According to PET-OMat-S+D3(BJ) (machine-learned potential), Cd3Ga3Te2SeI3 (space group P31m) has a unit cell volume of 382.4 Å³ and a number of formula units Z of 1. At the r2SCAN+U level, manganese iron fluoride (Mn2FeF6) (space group P4_2/mnm) shows a cell volume (Z = 2) of 231.8 Å³ and a volume per atom of 12.88 Å³. According to r²SCAN, barium ruthenium sulfide (Ba3RuS6) (space group R-3c) has a unit cell volume (hexagonal axes, 60 atoms) of 1679 Å³ and a volume per atom of 27.99 Å³. According to MACE-MPA-0 (machine-learned potential), Cu3Sb (space group R-3m) has a unit-cell volume (hexagonal axes, Z = 3) of 178.3 Å³. At the r2SCAN+rVV10 level, molybdenum cadmium arsenide (MoCd7As16) (space group I222) shows a volume of the unit cell (Z = 2) of 1188 Å³. At the r2SCAN+U+rVV10 level, lithium iron chloride (LiFe2Cl5) (space group I4_1/amd) shows a unit cell volume (Z = 4) of 773.1 Å³. At the PET-OMAD-S (machine-learned potential) level, scandium indium nitride (ScInN2) (space group P4/nmm) shows a unit-cell volume of 94.98 Å³ and a number of formula units Z of 2. At the rVV10 level, tantalum rhenium selenide (Ta4ReSe10) (space group Cm) shows a volume of the conventional unit cell of 671.1 Å³ and a number of atoms in the cell of 30. At the CHGNet 0.3.0 (machine-learned potential) level, InGaN2 (space group P3m1) shows a unit cell volume of 55.25 Å³ and a number of atoms in the cell of 4. At the PBE level, cesium titanium chloride (CsTi2Cl7) (space group P2/c) shows a unit cell volume (20 atoms) of 570.8 Å³. According to optB86b-vdW, intermetallic Ta12Os3Ru (space group I4/mmm) has a conventional cell volume (Z = 2) of 539.8 Å³. According to rev-vdW-DF2, Sn2GeSSe5 (space group Cm) has a volume of the conventional unit cell of 445.9 Å³ and a number of formula units Z of 2.